Fe3NiO6 [No. 65]; r2SCAN+rVV10 (remark: not the ground state); unit cell volume: 186.8 Å³; number of formula units Z: 2; volume per atom: 9.341 Å³
CoPt5 [Cmmm]; r2SCAN; unit cell volume: 177.2 Å³; number of atoms in the cell: 12